[r²SCAN] MgCuP2O7 [P-1, #2]: isochoric molar heat capacity at 50 K = 22 J/(mol K), isochoric molar heat capacity at 100 K = 66 J/(mol K), isochoric molar heat capacity at 200 K = 135 J/(mol K), isochoric molar heat capacity at 298 K = 177 J/(mol K), isochoric molar heat capacity at 600 K = 235 J/(mol K), isochoric molar heat capacity at 1000 K = 258 J/(mol K)
[r²SCAN] Ba2LaO3 [Immm]: entropy of lattice vibrations at 50 K = 21.6 J/(mol K), entropy of lattice vibrations at 100 K = 67.2 J/(mol K), entropy of lattice vibrations at 200 K = 143.4 J/(mol K), entropy of lattice vibrations at 298 K = 196.8 J/(mol K), entropy of lattice vibrations at 600 K = 297.0 J/(mol K), entropy of lattice vibrations at 1000 K = 372.6 J/(mol K)
[r²SCAN] AlInO3 [Pnma, #62]: isochoric molar heat capacity at 50 K = 9.5 J/(mol K), isochoric molar heat capacity at 100 K = 29.0 J/(mol K), isochoric molar heat capacity at 200 K = 67.0 J/(mol K), isochoric molar heat capacity at 298 K = 90.0 J/(mol K), isochoric molar heat capacity at 600 K = 114.0 J/(mol K), isochoric molar heat capacity at 1000 K = 120.5 J/(mol K)
[r2SCAN+rVV10] Sr4GeTe5 [I4, #79]: isochoric molar heat capacity at 50 K = 140 J/(mol K), isochoric molar heat capacity at 100 K = 210 J/(mol K), isochoric molar heat capacity at 200 K = 239 J/(mol K), isochoric molar heat capacity at 298 K = 244 J/(mol K), isochoric molar heat capacity at 600 K = 248 J/(mol K), isochoric molar heat capacity at 1000 K = 249 J/(mol K)
[r²SCAN] In4CuEu [Cmcm, #63]: energy above the hull (EAH) = 0.0 meV per atom, E_coh = 2.98 eV atom⁻¹, N(E_F) = 0.34 per eV per atom, bare Sommerfeld coefficient = 4.86 mJ/(mol K²), ρ_calc = 7.96 g/cm³
[r²SCAN] GaRb3O3 [C2/m, #12]: isochoric molar heat capacity at 50 K = 60.2 J/(mol K), isochoric molar heat capacity at 100 K = 101.5 J/(mol K), isochoric molar heat capacity at 200 K = 137.2 J/(mol K), isochoric molar heat capacity at 298 K = 153.3 J/(mol K), isochoric molar heat capacity at 600 K = 168.0 J/(mol K), isochoric molar heat capacity at 1000 K = 172.2 J/(mol K)
[r²SCAN] LaPO4 [P6222, #180]: isochoric molar heat capacity at 50 K = 19.8 J/(mol K), isochoric molar heat capacity at 100 K = 48.6 J/(mol K), isochoric molar heat capacity at 200 K = 82.2 J/(mol K), isochoric molar heat capacity at 298 K = 102.0 J/(mol K), isochoric molar heat capacity at 600 K = 130.8 J/(mol K), isochoric molar heat capacity at 1000 K = 142.2 J/(mol K) [observed: LaPO4 (P21/c): heat capacity 101.55 J/(mol K) (298 K)]
[r2SCAN+U] LaNiF5 [C2/c]: entropy of lattice vibrations at 50 K = 20.3 J/(mol K), entropy of lattice vibrations at 100 K = 61.6 J/(mol K), entropy of lattice vibrations at 200 K = 137.9 J/(mol K), entropy of lattice vibrations at 298 K = 195.3 J/(mol K), entropy of lattice vibrations at 600 K = 309.4 J/(mol K), entropy of lattice vibrations at 1000 K = 396.2 J/(mol K)
[r²SCAN] ZnIr2La2 [C2/c, #15]: energy above the hull (EAH) = 0.0 meV per atom, E_coh = 5.45 eV atom⁻¹, N(E_F) = 0.38 per eV per atom, bare Sommerfeld coefficient = 4.50 mJ/(mol K²), ρ_calc = 10.88 g/cm³, ΔH_f (incl. SOC) = -0.714 eV atom⁻¹
[harmonic phonons in HSE06 (as a correction to r2SCAN's)] PbCa6O8 [Fm-3m, #225]: phonon entropy at 298 K calculated with the HSE06 hybrid functional = 315 J/(mol K), isochoric phonon heat capacity at 298 K (harmonic, HSE06 hybrid functional) = 312 J/(mol K), upper-to-lower edge frequency ratio of the lowest phonon band gap (HSE06, 1 if no gap) = 1.01, maximum HSE06 phonon frequency at Γ (no NAC) = 520 cm⁻¹, largest imaginary phonon frequency (HSE06, given as negative, 0 if none) = 0 cm⁻¹, lowest HSE06 optical phonon frequency at Γ (negative if imaginary) = 123 cm⁻¹
[PBEsol+DMFT] Co2NiRu5 [I4/mmm]: electronic specific-heat coefficient γ = 40.320 mJ/(mol K²)
[PBEsol+DMFT] Zn3CoMg2 [R-3m, #166]: electronic specific-heat coefficient γ = 10.020 mJ/(mol K²)
[r²SCAN] Ga6PdCa2 [P-3m1, #164]: energy above the hull (EAH) = 66 meV per atom, E_coh = 3.33 eV atom⁻¹, N(E_F) = 0.40 per eV per atom, bare Sommerfeld coefficient = 8.55 mJ/(mol K²), ρ_calc = 5.87 g/cm³
[PBEsol+DMFT] Al8Fe4Hf [I4/mmm, #139]: electronic specific-heat coefficient γ = 143.5 mJ/(mol K²)
[r2SCAN+rVV10] InCrTe3 [P21/m]: energy above the hull (EAH) = 66 meV per atom, E_coh = 3.15 eV atom⁻¹, N(E_F) = 0.16 per eV per atom, bare Sommerfeld coefficient = 1.90 mJ/(mol K²), ρ_calc = 6.26 g/cm³, ΔH_f (incl. SOC) = -0.367 eV atom⁻¹
[PBEsol+DMFT] Ta3VCN3 [P3m1, #156], in the VW3CN3 lattice: electronic specific-heat coefficient γ = 7.320 mJ/(mol K²)